DFT results

With r2SCAN+rVV10, we obtain for rhombohedral Pt₃Te₄(0001)/hexagonal titanium(0001) a work of interfacial separation of 2.45 J m⁻², a minimum atom–atom distance between film and substrate of 2.62 Å and a work function of the film minus that of the substrate of 0.09 eV.